Simulation summary

At the hybrid DFT (HSE06) level, Cu2NiSi (space group I4/mmm, tetragonal) (remark: without LO-TO splitting) shows a highest zone-center phonon of 270 cm-1.

At the r²SCAN+U level, MoZrO4 (space group C2/m, monoclinic) shows a quadrupole coupling size (Mo) of 4.96 MHz and a highest NQR line (Mo) of 1.46 MHz.

At the DFT (PBEsol) level, GdNi2P2 (space group I4/mmm) shows a density of states within about 0.2 eV of the Fermi level of 0.339 states/eV per atom, a spin polarisation near the Fermi level of -2.50 % and a largest spin moment on one atom of 6.750 μB.

According to DFT (PBEsol), InTbS2 (space group R-3m, rhombohedral) has a density of states within about 0.2 eV of the Fermi level of 1.479 states/eV per atom, a mean Fermi velocity of 0.355 10⁵ m/s, a spin polarisation near the Fermi level of -98.51 % and a largest spin moment on one atom of 5.758 μB.

At the r²SCAN+U+rVV10 level, K2MoO3(C2O4)·H2O (space group P2_1/c, monoclinic) shows a hydrostatic bulk modulus of 30.9 GPa.

At the r²SCAN+U+rVV10 shifted to the HSE06 gap level, Mn2CuTl3Cl8 (space group P-3m1, trigonal) shows an onset of direct absorption at 1 per μm of 3.74 eV, a calculated onset above band gap of 0.16 eV, an onset of direct absorption at 10 per μm of 4.71 eV, a direct absorption at 589 nm of 0.00 per μm and an efficiency of an ideal solar cell 0.5 μm thick by direct absorption of 0.6 %.

At the DFT (r2SCAN) level, GaAu6Cu5 (space group Immm, orthorhombic) shows a states at the Fermi level of 0.30 per eV per atom.

At the r²SCAN+rVV10 level, C12H11Cl3N3Ru (space group P-1, triclinic) shows a magnetic moment of 0.03 μB/atom.

According to DFT (r2SCAN), Ba2IrPdIn4 (space group Amm2) has a colour CIELAB (L*) of 75, a colour CIELAB (a*) of 4, a colour CIELAB (b*) of 1 and a colour CIELAB (C*) of 4.

At the hybrid DFT (HSE06) level, the Al_Si–Cr_i center in elemental silicon-I (remark: shallow levels aren't counted) shows a highest stable charge of 1 e and a lowest stable charge of 0 e.

According to r²SCAN+U, Pd3CuNa4O8 (space group C2/m, monoclinic) has a nearest neighbours (Cu–O) of 1.98 Å, a nearest neighbours (Pd–O) of 2.01 Å and a nearest neighbours (Na–O) of 2.23 Å.

At the DFT (r2SCAN) level, LaRhPdSn2 (space group P4/nmm) shows a unscreened plasma energy of free electrons of 4.06 eV, a least unscreened plasma energy over polarisations of 3.14 eV, a lowest plasmon of 12.59 eV, a plasmonic quality −ε1/ε2 at 633 nm of 0.24, a sunlight absorbed by an opaque piece of 44 % and a daylight through a 10 nm film of 33 %.